First-principles data

| compound | space group | functional | calculated band-gap energy [eV] |
|---|---|---|---|
| Fe7Co | I4/mmm, No. 139 | PBEsol+SOC | 0.00 |